DFT results

orthorhombic Li₅AuO₄ (Fddd, #70)
functional: DFT-r2SCAN
density: 4.85 g cm⁻³
energy relative to competing phases: -17 meV atom⁻¹
cohesive energy E_c: 3.93 eV atom⁻¹

rock-salt ReC, ISPIN = 1
functional: DFT-r2SCAN
density: 16.20 g cm⁻³
cohesive energy E_c: 6.64 eV atom⁻¹
total density of states (TDOS) at E_F: 0.98 per eV per atom

rhombohedral CaRhF₆ (R-3, #148)
functional: DFT-r2SCAN
density: 3.66 g cm⁻³
energy relative to competing phases: -31 meV atom⁻¹
cohesive energy E_c: 4.27 eV atom⁻¹

Lu3BiO6 (R-3)
functional: DFT-r2SCAN
density: 9.34 g cm⁻³
energy relative to competing phases: 108 meV atom⁻¹
cohesive energy E_c: 6.34 eV atom⁻¹

tetragonal ThNb₂Ge₂C (P4/mmm, #123)
functional: r2SCAN+rVV10
density: 8.99 g cm⁻³
energy relative to competing phases: 83 meV atom⁻¹
cohesive energy E_c: 6.61 eV atom⁻¹
total density of states (TDOS) at E_F: 0.63 per eV per atom

orthorhombic LaThTe₆ (Amm2, #38)
functional: vdW-DF3-opt2
density: 7.46 g cm⁻³
energy relative to competing phases: -23 meV atom⁻¹
total density of states (TDOS) at E_F: 0.24 per eV per atom

trigonal ZnWTe₂Cl₂ (P3m1, #156)
functional: r2SCAN+D4
density: 6.62 g cm⁻³
energy relative to competing phases: 37 meV atom⁻¹

monoclinic LiAgPdI₆ (C2/c, #15)
functional: r2SCAN+rVV10
density: 5.70 g cm⁻³
energy relative to competing phases: 11 meV atom⁻¹
cohesive energy E_c: 2.44 eV atom⁻¹

monoclinic KTl₅S₃ (C2/m, #12)
functional: r2SCAN+rVV10
density: 6.90 g cm⁻³
energy relative to competing phases: 25 meV atom⁻¹
cohesive energy E_c: 2.98 eV atom⁻¹

cubic Hf₂Ta₆N₇ (Fm-3m, #225)
functional: DFT-r2SCAN
density: 14.83 g cm⁻³
energy relative to competing phases: 151 meV atom⁻¹
cohesive energy E_c: 7.56 eV atom⁻¹
total density of states (TDOS) at E_F: 0.30 per eV per atom

rhombohedral BaNi₃V₂O₈(OH)₂ (R-3m, #166)
functional: r2SCAN+U+rVV10
density: 4.66 g cm⁻³
energy relative to competing phases: -20 meV atom⁻¹

hexagonal CoSn (P6/mmm, #191)
functional: DFT-r2SCAN
density: 8.85 g cm⁻³